Simulation summary

formula, symmetry, functional, result
Hf4O5S3, "R3, rhombohedral", r2SCAN, unit cell volume (hexagonal axes) 524.2 Å³; number of formula units Z 3
TaVNbN3, "P3, trigonal", TPSS, cell volume V (Z = 2) 131.8 Å³
RuSeTe, Pmn21, PBE, unit cell volume (Z = 2) 126.2 Å³
ZrAl2Ga, "I4/mmm, tetragonal", MS1, unit cell volume (8 atoms) 140.5 Å³; volume per atom 17.56 Å³